formula & functional & remark & result \\
\hline
CoAl(110) on top of Sr-terminated SrHfO$_{3}$(010) & r²SCAN+rVV10 & this method failed a lab check: a work of adhesion's change between two substrates & ideal work of separation 0.98 J/m2; effective work of adhesion min(W$_{sep}$, 2γ_metal) 0.98 J/m2; contact angle θ 129 ° \\
AlN(11$\bar{2}$0)/Sr$_{2}$Sn(100) interface & r²SCAN+rVV10 & - & ideal work of separation 0.916 J/m2; d$_{min}$ (film–substrate) 2.53 Å; interface dipole barrier 1.18 eV \\
GdNbO$_{4}$(010)/MgTiO$_{3}$(01$\bar{1}$2) interface & r²SCAN+rVV10 & - & ideal work of separation 1.99 J/m2; d$_{min}$ (film–substrate) 2.02 Å; interface dipole barrier -0.13 eV \\
SrMg$_{2}$N$_{2}$(0001)/Xe(100) interface & r²SCAN+rVV10 & - & ideal work of separation 0.15 J/m2; d$_{min}$ (film–substrate) 3.47 Å; interface dipole barrier 0.37 eV \\
BeO(10$\bar{1}$0)/PrN(100) interface & r²SCAN+rVV10 & - & ideal work of separation 0.778 J/m2; d$_{min}$ (film–substrate) 1.74 Å; interface dipole barrier 1.26 eV \\
PbF$_{2}$(111)/ThOTe(001) interface & r²SCAN+rVV10 & - & ideal work of separation 0.55 J/m2; d$_{min}$ (film–substrate) 2.18 Å; interface dipole barrier -0.74 eV \\
Ag(001) on top of β-gallia-structured Ga$_{2}$O$_{3}$(100) & r²SCAN+rVV10 & this method failed a lab check: a work of adhesion's change between two substrates & ideal work of separation 0.720 J/m2; effective work of adhesion min(W$_{sep}$, 2γ_metal) 0.723 J/m2; contact angle θ 116 ° \\
Pm-3m CsBr(110) on P-43m Cu3NbS4(110) & r²SCAN+rVV10 & - & ideal work of separation 0.59 J/m2; d$_{min}$ (film–substrate) 2.31 Å; interface dipole barrier -1.17 eV \\
BaAgSb(10$\bar{1}$2)/CdTe(110) interface & r²SCAN+rVV10 & - & ideal work of separation 0.912 J/m2; d$_{min}$ (film–substrate) 2.77 Å; interface dipole barrier -1.12 eV \\
orthorhombic BiVO$_{4}$(010)/HfO$_{2}$(001) [Pbca] interface, lattice match 3 & r²SCAN+rVV10 & - & ideal work of separation 1.45 J/m2; d$_{min}$ (film–substrate) 1.98 Å; interface dipole barrier -0.881 eV \\
Zr$_{5}$Al$_{3}$C(10$\bar{1}$0)/AgAlS$_{2}$(101) interface & r²SCAN+rVV10 & this method failed a lab check: work of separation & ideal work of separation 2.14 J/m2 \\
ThSe(100)/Cu$_{2}$CdSiTe$_{4}$(001) interface & r²SCAN+rVV10 & this method failed a lab check: work of separation & ideal work of separation 1.10 J/m2 \\
HfSiS(001)/CoSi(100) interface & r²SCAN+rVV10 & - & ideal work of separation 0.86 J/m2; d$_{min}$ (film–substrate) 2.19 Å; contact potential V$_{c}$ 0.09 eV \\
Ta$_{2}$C(10$\bar{1}$0)/InBi(001) interface & r²SCAN+rVV10 & - & ideal work of separation 2.44 J/m2; d$_{min}$ (film–substrate) 2.54 Å; contact potential V$_{c}$ -0.79 eV \\
Bi(0001) on top of TaC(110) & r²SCAN+rVV10 & - & ideal work of separation 1.37 J/m2; contact angle θ 0 °; interfacial separation 2.37 Å \\
P-3c1 Mg4Nb2O9(0001) on P4/nmm SnO(001) & r²SCAN+rVV10 & - & ideal work of separation 0.38 J/m2; d$_{min}$ (film–substrate) 3.01 Å; interface dipole barrier 0.40 eV \\